## intermetallic Ba$_2$Ni$_2$In$_3$ (C2/m)
r2SCAN results
Ba-site V$_{zz}$: -16.7 ×10²¹ V/m²
asymmetry parameter of the electric field gradient at Ba: 0.63
magnitude of the Ba quadrupole coupling constant: 95.1 MHz
highest ν$_{NQR}$(Ba): 50.6 MHz
Ni-site V$_{zz}$: 2.23 ×10²¹ V/m²
asymmetry parameter of the electric field gradient at Ni: 0.54

## intermetallic Zr$_2$Rh$_3$Al$_9$ (C2/c)
r2SCAN results
Zr-site V$_{zz}$: -2.42 ×10²¹ V/m²
asymmetry parameter of the electric field gradient at Zr: 0.29
magnitude of the Zr quadrupole coupling constant: 10.3 MHz
highest ν$_{NQR}$(Zr): 3.04 MHz

## intermetallic Sc$_2$Mg$_5$Zr (Amm2)
r2SCAN results
Zr-site V$_{zz}$: -4.07 ×10²¹ V/m²
asymmetry parameter of the electric field gradient at Zr: 0.65
magnitude of the Zr quadrupole coupling constant: 17.3 MHz
highest ν$_{NQR}$(Zr): 4.86 MHz

## Ba2NiWO6 (Fm-3m)
r²SCAN+U results
Ba-site V$_{zz}$: 0.00 ×10²¹ V/m²
Ni-site V$_{zz}$: 0.005 ×10²¹ V/m²
asymmetry parameter of the electric field gradient at Ni: 0.00
magnitude of the Ni quadrupole coupling constant: 0.021 MHz
highest ν$_{NQR}$(Ni): 0.011 MHz
W-site V$_{zz}$: -0.087 ×10²¹ V/m²

## NaB$_3$H$_8$ (Pmmn)
r²SCAN+rVV10 results
Na-site V$_{zz}$: 0.133 ×10²¹ V/m²
asymmetry parameter of the electric field gradient at Na: 0.76
magnitude of the Na quadrupole coupling constant: 0.335 MHz
highest ν$_{NQR}$(Na): 0.183 MHz

## intermetallic BaRuSn$_4$ (I4/mcm)
r2SCAN results
Ba-site V$_{zz}$: -12.3 ×10²¹ V/m²
asymmetry parameter of the electric field gradient at Ba: 0.00
magnitude of the Ba quadrupole coupling constant: 70.0 MHz
highest ν$_{NQR}$(Ba): 35.0 MHz
Ru-site V$_{zz}$: 0.96 ×10²¹ V/m²
asymmetry parameter of the electric field gradient at Ru: 0.00

## potassium yttrium bismuth telluride (K$_2$YBiTe$_4$) (P2/m)
r²SCAN+rVV10 results
Y-site V$_{zz}$: 0.64 ×10²¹ V/m²
asymmetry parameter of the electric field gradient at Y: 0.85
Bi-site V$_{zz}$: 5.54 ×10²¹ V/m²
asymmetry parameter of the electric field gradient at Bi: 0.43
magnitude of the Bi quadrupole coupling constant: 56.5 MHz
highest ν$_{NQR}$(Bi): 9.28 MHz

## Li3Mg(CO3)(PO4) (P21)
r2SCAN results
P-site V$_{zz}$: -1.04 ×10²¹ V/m²
asymmetry parameter of the electric field gradient at P: 0.84